DFT results

According to r²SCAN+rVV10, orthorhombic Ca$_3$SbP (No. 63) has an energy of formation of -1.26 eV per atom.
According to r²SCAN+rVV10, amorphous Sb19Si18Te63 (remark: a learned potential made the glass) has a mean Born charge (Sb) of 2.63 e, a mean Born charge (Si) of 1.80 e and a mean Born charge (Te) of -1.34 e.
At the r²SCAN+SOC level, orthorhombic CuScZrS$_4$ (No. 74) (remark: The undoped crystal's own electrons and holes change the coefficient by 10 μV/K or more up to 10¹⁹ per cm³ at 300 K, up to 10²⁰ at 600 K and up to 10²⁰ at 900 K, and the second set's often at heavier doping and lower temperature too. Those values, of which some even have their sign reversed, hang on the gap, and on giving electrons and holes the same relaxation time. r2SCAN usually makes a gap too narrow. HSE06 gives these bands a gap of 0.74 eV) shows a undoped conductivity over relaxation time (c, 300 K) of 0.21 ×10¹⁸ per Ω m s, a undoped conductivity over relaxation time (c, 600 K) of 1.2 ×10¹⁸ per Ω m s and a undoped conductivity over relaxation time (c, 900 K) of 2.7 ×10¹⁸ per Ω m s.
According to HSE, a neutral N vacancy (site 3 of 3) in Ti2W3N5 (P-6m2) (40-atom cell) has a density of states within about 0.4 eV of the Fermi level of 0.241 states/eV per atom.
According to HSE12s, a (001) film of Zn$_3$In (t ≈ 8 Å, outermost In atoms replaced with Cd) (remark: doubtful) has a density of states within about 0.2 eV of the Fermi level of 0.332 states/eV per atom.
At the r²SCAN level, orthorhombic MgP$_6$N$_{12}$H$_4$ (No. 64) shows a percent change of axes for 1 percent of volume (a) of 0.31, a percent change of axes for 1 percent of volume (b) of 0.25 and a percent change of axes for 1 percent of volume (c) of 0.45.
At the r²SCAN level, tetragonal Ba$_5$In$_2$Sb (No. 140) shows an electrons outside the atoms per formula unit of 0.08.
According to r²SCAN, orthorhombic Ba$_2$Ag$_3$Al$_5$ (No. 72) has a nearest neighbours (Ag–Al) of 2.68 Å, a nearest neighbours (Al–Al) of 2.71 Å and a nearest neighbours (Ba–Ag) of 3.45 Å.
According to r²SCAN, C14 Laves phase ZrRe$_2$ has a reflectance (450 nm) of 55 %, a reflectance (550 nm) of 61 %, a reflectance (633 nm) of 67 % and a reflectance (650 nm) of 67 %.
According to r²SCAN+rVV10 with HSE06 band edges, O on As's site in Sr3As4 (Fdd2) (site 16b at 0.09 0.33 0.48, in the growth that favours it most) (remark: further charges may be stable) has a formation energy with Fermi level in mid gap of 1.72 eV.
According to r²SCAN, monoclinic Mg$_4$CdZnO$_6$ (No. 6) (remark: doubtful) has a hole mass (harmonic mean over directions) of 1.757 m_e.
At the r²SCAN level, HoMoB4 (Pbam) (at 600 K) shows a median free path (heat carriers) of 89 nm, a median speed (heat carriers) of 4.3 km/s and a median lifetime (heat carriers) of 20 ps.